1. hexagonal MoS2(0001)/monoclinic YTaO4(001) heterointerface: r²SCAN+rVV10 with HSE06 band edges valence-band offset (MoS2 minus YTaO4) 2.96 eV, conduction-band offset (MoS2 minus YTaO4) -1.23 eV
2. FeNiMg30O32 (space group P4/mmm, tetragonal): r²SCAN+U DOS effective mass m_d* of the conduction band 15 m_0, effective conduction band density of states (300 K) 1.4e+21 cm^-3, energy separation to the next conduction band of the same spin 0.00 eV, energy distance to the bottom of the conduction band of opposite spin 0.58 eV, m*_DOS,h 14 m_0, effective density of states in the valence band at room temperature 1.3e+21 cm^-3
3. Mg3Zr2TiN6 (space group C2/m): r²SCAN with spin–orbit coupling (remark: The undoped crystal's own electrons and holes change the coefficient by 10 μV/K or more up to 10¹⁸ per cm³ at 900 K, and the second set's often at heavier doping and lower temperature too. Those values hang on the gap, and on giving electrons and holes the same relaxation time. r2SCAN usually makes a gap too narrow. HSE06 gives these bands a gap of 1.72 eV) undoped thermopower S at 600 K with relaxation time inversely proportional to the DOS -564 uV/K, undoped thermopower S at 900 K with relaxation time inversely proportional to the DOS -429 uV/K
4. AlCu5 (space group C2/m, monoclinic): DFT (r2SCAN) 400–700 nm absorption cross section per volume of a sphere in water in the small-particle limit 28 μm²/μm³, 700–1350 nm absorption cross section per volume of a sphere in water in the small-particle limit 0.83 μm²/μm³